At the rev-vdW-DF2 level, Au3BiS4 (I-42m) shows a volume of the unit cell (16 atoms) of 396.4 Å³.

At the r2SCAN level, TbRu3B2 (P6/mmm) shows a volume of the conventional unit cell of 78.42 Å³ and a number of atoms in the cell of 6.

According to r2SCAN, CoZnInGa (P42nm) has a unit cell volume (Z = 4) of 271.7 Å³.

According to PBE, La2Ni3Zn3Si3 (P-62m) has a volume of the conventional unit cell of 192.3 Å³, a number of formula units Z of 1 and a volume per atom of 17.48 Å³.

According to HSE06, cementite-type Pd3Si has a cell volume V (Z = 4) of 230.7 Å³.

According to r2SCANh, TiTaO3N (P21) has a cell volume of 121.7 Å³ and a number of atoms in the cell of 12.

At the r2SCAN-L level, tetragonal InTe shows a unit cell volume of 534.9 Å³ and a number of atoms in the cell of 16.

At the PBEsol level, YTaN2 (Pnma) shows a volume of the unit cell of 196.1 Å³ and a number of formula units Z of 4.

According to SevenNet-0+D3(BJ) (machine-learned potential), ordered InGa0.5Al0.5O3 (R3) has a volume of the conventional unit cell (hexagonal axes) of 331.0 Å³, a number of atoms in the cell of 30 and a volume per atom of 11.03 Å³.

According to PBEsol, Sr2Mo3O8 (C2/m) has a unit cell volume (26 atoms) of 340.2 Å³.

At the PBEsol level, ordered Hf0.25Ti0.75 (Imm2) shows a volume of the unit cell (8 atoms) of 144.1 Å³.

At the r2SCAN+D3(BJ)-ATM level, MgZrO3 (R-3) shows a unit cell volume (hexagonal axes) of 345.5 Å³ and a number of formula units Z of 6.

At the r2SCAN+U level, RbNaCoO3 (P21/m) shows a unit-cell volume of 197.5 Å³ and a number of atoms in the cell of 12.

According to PET-OMAD-S (machine-learned potential), RePt (Pmma) has a conventional cell volume (Z = 2) of 58.46 Å³.

At the r2SCAN level, Li3Mg2SbO6 (C2/m) shows a conventional cell volume of 227.0 Å³ and a number of formula units Z of 2.

At the PET-OMAD-S (machine-learned potential) level, In2GaPAs2 (P3m1) shows a conventional cell volume of 152.7 Å³ and a number of formula units Z of 1.